- clinopyroxene CaCoGe₂O₆: r²SCAN+U B/G ratio 2.12, P-wave velocity VP 6.12 km s⁻¹, speed of sound (transverse waves) 3.29 km s⁻¹, vm 3.68 km s⁻¹, Debye temperature 479 K, minimum lattice thermal conductivity 1.4 W/mK
- LiMg₁₁HgAu₅Al₆O₂₄ in P1̄: an independent-particle absorption spectrum (r²SCAN, shifted to HSE06's gap) computed optical absorption edge minus bandgap 0.30 eV, optical birefringence at 589 nm 0.537, real refractive index (589 nm) 2.46
- Au5Cu3 in P4/mmm: EAM (force field) Voigt–Reuss–Hill shear modulus 35.13 GPa, polycrystalline Young's modulus (Hill) 97.24 GPa, elastic stiffness c11 200.5 GPa, elastic stiffness c12 105.6 GPa, elastic stiffness c13 129.8 GPa, elastic stiffness c33 141.8 GPa
- Sc3Rh4Zn in R-3m: r²SCAN heat of formation -0.97 eV atom⁻¹
- Rh₅Ge₂Si in Pbam, Ga replacing Si, on 1 of 4 sublattice sites: PBEsol electronic density of states near the Fermi level (within about 0.4 eV) 0.536 states/eV per atom
- antifluorite lithium oxide (110) surface, top layer Li₂O, then Li₂O: r²SCAN change in distance of the outermost Li atoms from the slab midplane on relaxation -0.03 Å, change in distance of the outermost O atoms from the slab midplane on relaxation -0.10 Å
- Cr₂MoVO₆ in R3, Sb replacing Cr (site 2 of 2), on 1 of 8 sublattice sites: HSE06 (remark: doubtful: it relaxed to a cell whose proportions differ from the given one's by over 8%) energy of substitution 5.19 eV
- plutonium trifluoride in P6₃/mmc: r²SCAN+U heat of formation -4.21 eV atom⁻¹; vs observed: PuF3 (P-3c1): formation enthalpy = -1569 kJ/mol
- Ba₃Te₂O₉ in R3̄c, temperature: 300 K: r²SCAN lattice contribution to the thermal conductivity 1.0 W/mK, κL (isotopically pure) 1.0 W/mK, lattice thermal conductivity κL for 100 nm grains 0.97 W/mK, lattice thermal diffusivity 0.47 mm²/s, volumetric heat capacity at constant volume 2.15 MJ/(m³ K), heat-capacity-weighted relative anharmonic linewidth (% of phonon frequency) 4.1
- La5Ni2As in I4/mcm: r²SCAN elastic constant C11 62.0 GPa, elastic constant C12 54.7 GPa, elastic constant C13 38.9 GPa, elastic constant C33 69.6 GPa, elastic constant C44 11.2 GPa, elastic constant C66 16.5 GPa
- BaGe2S5 in Fd-3m: r²SCAN+rVV10 energy above hull (E_hull) 0.0 meV/atom, atomisation energy per atom 4.22 eV atom⁻¹, mass density 3.53 g/cm3; vs observed: density = 3.48 g/cm³ (cubic)
- NiIrGe₂ in P2₁/c: r²SCAN minimum first-shell distance around Ge 2.363 Å, maximum first-shell bond length around germanium 2.961 Å
- CaTi₂O₄ (131) surface in Cmcm: r²SCAN surface energy γ 1.19 J m-2
- AgGe2BO6 in C2/c, electrons: r²SCAN+SOC S at carrier concentration 1e+18 cm⁻³ and T = 900 K -520 uV/K, S at carrier concentration 1e+19 cm⁻³ and T = 900 K -324 uV/K, S at carrier concentration 1e+20 cm⁻³ and T = 900 K -145 uV/K
- Mg₃Sb₂(0001)/CaI₂(0001) stack: r²SCAN+rVV10 with HSE06 band edges valence band lineup (Mg₃Sb₂ measured from CaI₂) 4.12 eV, conduction band lineup (Mg₃Sb₂ measured from CaI₂) 0.354 eV
- titanite-type CaSi2O5 in C2/c, at 600 K: r²SCAN upper cut-off frequency enclosing 50% of the integrated spectral thermal conductivity κ(ω) 109 cm⁻¹, upper cut-off frequency enclosing 90% of the integrated spectral thermal conductivity κ(ω) 477 cm⁻¹